Task: estimate the r²SCAN result for TiNbGeC (#187).
Answer: mean interband ε2 from 800 to 2500 nm 31

Q: What does r²SCAN give for Y2ZnIn3 (Pmm2)?
A: The mean interband ε2 from 800 to 2500 nm is 24.